{"compound": "Ba2 Pt1 Sb2", "space_group": "C2/m, #12", "method": "r2SCAN+rVV10", "plasma frequency [eV]": 2.14, "rms Fermi velocity ⟨v_F²⟩^(1/2) [×10⁵ m/s]": 4.06, "electrical resistivity times electron MFP [×10⁻¹⁶ Ω m²]": 49.0, "smallest intraband plasma frequency [eV]": 0.85, "largest principal value of ωp [eV]": 3.31, "resistivity–mean free path product along the best axis [×10⁻¹⁶ Ω m²]": 24.1}
{"compound": "Ge1 P2 Pd8", "space_group": "C2/m, #12", "method": "DFT (r2SCAN)", "zz component of the Ge electric-field-gradient tensor in its principal axis system [×10²¹ V/m²]": 7.17, "ηQ(Ge)": 0.11, "size of the Ge NMR quadrupolar coupling CQ [MHz]": 34.0, "highest NQR transition frequency for Ge [MHz]": 5.66, "zz component of the P electric-field-gradient tensor in its principal axis system [×10²¹ V/m²]": 2.33, "ηQ(P)": 0.36}
{"compound": "As2 Ga1 In1", "space_group": "P-4m2, #115", "system": "V_As-mediated Sb_As diffusion, ordered zinc-blende, q = +1", "method": "DFT (r2SCAN)", "three-dimensional migration energy [eV]": 2.64, "highest saddle-point energy for solute jumps [eV]": 2.49}
{"compound": "Ba4 O6 Rh1(10-11) surface", "space_group": "R-3c, #167", "system": "half a layer of Rh termination above 2 O, from the bulk band edges", "method": "hybrid DFT (HSE06)", "surface electron affinity χ [eV]": 2.49}
{"compound": "O3 Rb2 Ti1", "space_group": "Cmcm, #63", "method": "DFT (r2SCAN)", "electron effective mass along the c axis [m_0]": 1.1, "electron effective mass along [100] [m_0]": 2.9, "effective mass of electrons along the crystallographic b axis [m_0]": 6.3}
{"compound": "Cr1 Ge1 O6 Sb1", "space_group": "P4_2nm, #102", "method": "r2SCAN+U", "highest phonon frequency ω_max [cm⁻¹]": 812, "average phonon wavenumber [cm⁻¹]": 433, "ΘD from the first moment of the phonon DOS [K]": 831, "widest gap in the phonon density of states [cm⁻¹]": 72, "E_ZPE [meV per atom]": 80.6, "cV(298 K) [kJ/(kg K)]": 0.455}
{"compound": "Rh4 Ru1 Zr5", "space_group": "P4/mmm, #123", "method": "DFT (r2SCAN)", "V/N [Å³/atom]": 17.6}
{"compound": "P2 V1", "space_group": "C2/m, #12", "system": "uniaxially strained by -1.6% along [001]", "method": "DFT (r2SCAN)", "min. optical phonon freq. at Γ (imag. as negative) [cm⁻¹]": 221.3}